Computed values

At the LDA level, FePdB2 (Imma) (remark: another spin order may be lower) shows a total spin moment of 0.71 μB/formula unit.

According to r²SCAN, Mg7MoBe8Si16P32 (I-4) has a net magnetic moment per f.u. of 0.00 Bohr magnetons.

At the r²SCAN+rVV10 level, Ba3SbI3 (I4132) shows a magnetic moment of 0.00 μB per formula unit.

At the r²SCAN level, indium niobate (InNbO4) (P2/c) shows a total spin moment per formula unit of 0.00 μB.

At the r²SCAN level, Y3Pt2Ge3 (Cmcm) shows a total spin moment of 0.00 μB/formula unit.

At the r²SCAN level, NdTcSi (Pnma) (remark: 4f moments left out) shows a magnetic moment of 0.00 μB/formula unit.

According to r²SCAN, Sc2MnNbO7 (Cm) (remark: another spin order may be lower) has a total magnetic moment per formula unit of 4.00 μB.

At the r²SCAN+U level, MnGa3O6 (P1) shows a net moment per formula unit of 0.00 μB.